We ran r2SCAN+rVV10 on R3m MoS2 (0001)/I4/mmm KAgO (101) and found that its work of separation per unit area is 0.261 J/m2, its d_min (film–substrate) is 3.00 Å and its interfacial dipole is 1.89 eV.